## K2Ce(PO4)2 (No. 141)
LAK results
E_form: -2.81 eV/atom

## NaLaHf2O6 (No. 146)
DFT-r2SCAN results
E_form: -3.51 eV/atom

## CuSnZn2O4 (No. 25)
DFT-PBEsol results
E_form: -1.06 eV/atom

## Sc6FeGe2 (No. 189)
DFT-r2SCAN results
E_form: -0.53 eV/atom

## C14H14N2S3 (No. 2)
r²SCAN+rVV10 results
E_form: 0.02 eV/atom

## NaCd2GaSe2S2 (No. 42)
N12 results
remark: doubtful: it includes the strain energy of another functional's geometry
E_form: -0.69 eV/atom

## Li2Zr2Pt2GaAl (P-4m2)
DFT-r2SCAN results
E_form: -0.94 eV/atom

## Li3UN3 (No. 162)
DFT-HSE06 results
E_form: -0.96 eV/atom